DFT results

r2SCAN+rVV10 with HSE06 band edges predicts that a missing Te atom in ordered AgIn₀.₅Ga₀.₅TeSe [C2] (under the most favorable growth conditions for the defect) (remark: further charges may be stable) has a formation energy with the Fermi level at midgap of 1.89 eV.
r²SCAN gives crystalline WN/a-Al₂O₃, with 4.5 O/nm² at the interface (remark: a learned potential made the glass) a Φ_m,vac (separated metal slab) of 5.742 eV.
the Boltzmann equation for a metal (on r2SCAN's electron-phonon coupling, with PBEsol's spin-orbit correction) predicts that Hf₄NbN₄ [I4/m] has a r2SCAN electron mean free path at 300 K, including any spin-orbit correction of 5.1 nm, a phonon-limited electrical resistivity at 300 K of 39.83 uOhm cm, a r2SCAN square-wire resistivity ρ (w = 8 nm, T = 300 K, any SOC correction included) of 49.1 uOhm cm, a r2SCAN Drude scattering time τ of electrons at 300 K, including any SOC correction of 8.8 fs, a ratio of worst-direction to best-direction resistivity in r2SCAN, after any SOC correction of 2.22 and a phonon-limited resistivity at 300 K along the most conductive direction (r2SCAN, with any spin-orbit correction) of 32.53 uOhm cm.
HSE06 predicts that TiSi₃C₄ [P3m1] has a theoretical smallest direct band-gap energy E_g,dir of 2.43 eV, a calculated density of 3.57 g cm⁻³ and a decomposition energy ΔE_d (compound minus competing phases) of 237 meV/atom.
r2SCAN+rVV10 gives PdTe₂Se₄ [Cmmm] a Se 4p orbital occupancy per atom of 4.3 and a barycentre of the filled part of the Se 4p band referenced to the Fermi energy of -3.63 eV.
r²SCAN predicts that Ti₄Zn₂In₅ [P2/m] has an intensity reflection coefficient at 450 nm of 44 %, an intensity reflection coefficient at 550 nm of 48 %, an intensity reflection coefficient at 633 nm of 51 % and an intensity reflection coefficient at 650 nm of 52 %.
r²SCAN predicts that YCu₂Al [R3̄m] has an atomic volume of 17.5 A^3/atom.
r2SCAN with HSE06 band edges gives Ca on Sr's site in SrCaSn [Pnma] (in the growth that favours it most) an E_form at the VBM (q = 0) of 0.06 eV.
r²SCAN gives ErIrGe [Pnma] a bulk modulus B of 152 GPa.
HSE06 predicts that AlB₂P₂As [I4̄m2] (under biaxial strain of +1.5% in the (100) plane) has a theoretical smallest direct gap of 1.439 eV.
r2SCAN+U predicts that La₃Cr₂AmV₂O₁₂ [P2] has a mean Bader basin volume V_Bader of La of 17.4 Å^3, a mean Bader basin volume V_Bader of Cr of 7.2 Å^3, a mean Bader basin volume V_Bader of Am of 17.2 Å^3, a mean Bader basin volume V_Bader of V of 7.3 Å^3 and a mean Bader basin volume V_Bader of O of 11.5 Å^3.
r2SCAN+SOC gives holes in KNaS [Pnma] a thermopower at 300 K for a doping level of 1e+18 cm⁻³ of 660 μV/K, a thermopower at 300 K for a doping level of 1e+19 cm⁻³ of 463 μV/K, a thermopower at 300 K for a doping level of 1e+20 cm⁻³ of 274 μV/K and a thermopower at 300 K for a doping level of 1e+21 cm⁻³ of 120 μV/K.
PBEsol gives Li2CuRh3S6 [R-3] an average electron effective mass of 0.32 m_e.
TASK predicts that BeAl₂SiN₄ [I4̄2m] has a theoretical difference between the minimum direct gap and the fundamental gap with the TASK functional of 0.00 eV.
r2SCAN+rVV10 predicts that C7H7IO2 [P21] has a formation energy from the elements of -0.20 eV per atom.
r²SCAN predicts that B19 MoRh (-1.2% strain applied along the [010] axis) has a lowest zone-center optical phonon frequency (negative if imaginary) of 50.61 cm-1.
r2SCAN+rVV10 predicts that FrGdCdSe3 [Cmcm] has an atomic volume of 32.2 A^3/atom.
r2SCAN+SOC predicts that MoO₃ [P6₃/m] has a valence-band spin-splitting energy of 0.00 meV, a valence-band linear Rashba/Dresselhaus spin-splitting coefficient of 0.00 eV Å, a conduction-band spin splitting Δ_c of 0.00 meV and a coefficient α of the linear-in-k spin splitting in the conduction band of 0.00 eV Å.
r2SCAN+rVV10 with HSE06 band edges predicts that O on F's site in Te2O3F2 [P-1] (site 2i at 0.18 0.46 0.71) (remark: further charges may be stable) has a (−/+) level relative to the valence band maximum of 1.43 eV and a (−/+) level's depth below the conduction band minimum of 3.23 eV.
r2SCAN+rVV10 gives MgAl₂Se₄(0001) (R3̄m) covered by NiF₂(110) (P4₂/mnm) an ideal work of separation of 0.27 J/m², a shortest film–substrate distance of 3.00 angstrom and a potential step due to the interface dipole of 0.51 eV.
HSE06 gives MoTeSe [P3̄m1] a theoretical smallest direct band-gap energy E_g,dir of 1.65 eV.
r²SCAN predicts that Yb₃Zn₁₁ [Immm] has a plasma frequency of 3.79 eV, a v_F,rms of 4.09 ×10⁵ m/s, a ρλ of 15.3 ×10⁻¹⁶ Ω m², a ħω_p,min of 3.41 eV, a largest intraband plasma frequency of 4.29 eV and a ρ_0λ along the best axis of 12.1 ×10⁻¹⁶ Ω m².
r²SCAN gives KThO(AsO₄) [C2/c] an electron effective mass at 2° from the normal to the bc plane of 0.50 m_e, a m_e*[010] of 0.52 m_e and an effective electron mass at 2° to the c direction of 0.63 m_e.
r²SCAN predicts that HfTiO4 [P21/c] (no spin) has an atomic volume of 11.5 A^3/atom.